Calculated properties

Formula	Space group	Method	Result
MgRh₅	Cm	r²SCAN	net magnetization 0.087 T; spin polarization at the Fermi level 5 %
C₁₂H₁₄N₂NiO₈	P-1	r2SCAN+rVV10	net magnetization 0.071 T
Fe₂Ni₅Pd₅	C2/m	r²SCAN	net magnetization 0.89 T; spin polarization at the Fermi level -59 %
La₄Mn₃Sb₈	I-42m	r2SCAN+rVV10	net magnetization 0.13 T; spin polarization at the Fermi level -33 %
YRh₂Au	P4/mmm	r²SCAN	net magnetization 0.14 T; spin polarization at the Fermi level -34 %
Rh4PdPt8	C2/m	r²SCAN	net magnetization 0.41 T; spin polarization at the Fermi level 12 %
LiNi₄Cd	F-43m	r²SCAN	net magnetization 0.26 T; spin polarization at the Fermi level -37 %
Hf₃Pd₂Zn	P4mm	r²SCAN	net magnetization 0.061 T; spin polarization at the Fermi level -11 %
PuP₂O₆F₂	C2/m	r2SCAN+rVV10	net magnetization 0.30 T
CrIrF₆	R-3	r2SCAN+U	net magnetization 0.37 T
MnPdAs₂	Pmn2₁	r²SCAN	net magnetization 0.60 T; spin polarization at the Fermi level 5 %
Ba₂GdO₄	I4/mmm	r²SCAN	net magnetization 0.54 T; spin polarization at the Fermi level 100 %